Calculations on KIn3P2Te2 [P-4m2] with N12 yield a unit cell volume of 262.5 Å³ and a number of formula units Z of 1.
With SevenNet-l3i5 (machine-learned potential), we obtain for Al1 Ga2 N4 Y1 [Pm] a volume of the unit cell (Z = 1) of 103.7 Å³.
With PET-MAD-S 1.6 (machine-learned potential), we obtain for Ag2 Ba1 Se4 Sn1 [I222] a unit cell volume of 456.2 Å³ and a number of atoms in the cell of 16.
Calculations on Br1 Hg1 Rb1 [P4/nmm] with HSE06 yield a unit cell volume (Z = 2) of 337.6 Å³.
Calculations on Bi1 In1 Sn1 [Cm] with r²SCAN yield a unit-cell volume (6 atoms) of 171.2 Å³.
Calculations on Cu2 Sr2 Zn1 [Immm] with PET-OMAD-S (machine-learned potential) yield a cell volume V of 234.9 Å³ and a number of formula units Z of 2.
With r²SCAN, we obtain for Bi1 Nb1 O6 Rb2 [Amm2] a conventional cell volume of 579.2 Å³ and a number of atoms in the cell of 40.
Calculations on Ga2 La1 O6 Y1 [I-42m] with r2SCAN+rVV10 yield a unit cell volume of 224.6 Å³, a number of formula units Z of 2 and a volume per atom of 11.23 Å³.
With r²SCAN, we obtain for magnesium orthovanadate [R-3m] a cell volume (hexagonal axes, 39 atoms) of 426.8 Å³ and a volume per atom of 10.94 Å³.
With r²SCAN, we obtain for AgSbO3 [Pn-3] a cell volume V of 835.8 Å³, a number of atoms in the cell of 60 and a volume per atom of 13.93 Å³.
With r²SCAN, we obtain for Cs2FeO4 [Pnma] a unit-cell volume (Z = 4) of 587.7 Å³.
Calculations on Ti2WVO8 [Cmmm] with WC (remark: not the ground state) yield a cell volume (Z = 2) of 253.0 Å³.